Simulation summary

Crystal & Space group & Functional & Average QTAIM atomic volume of Dy [Å^3] & Average QTAIM atomic volume of Mn [Å^3] & Average QTAIM atomic volume of Ge [Å^3] \\
\hline
hexagonal DyMn6Ge6 & P6/mmm & r2SCAN & 15.0 & 11.8 & 17.2 \\